First-principles data

DFT (r2SCAN) gives VBe2O3F3 (C2) (remark: without LO-TO splitting) an ω_max(Γ) of 1081 cm^-1. PET-OMat-S (machine-learned potential) gives Al3CuNi (P3m1) (remark: without LO-TO splitting) an ω_max(Γ) of 372 cm^-1.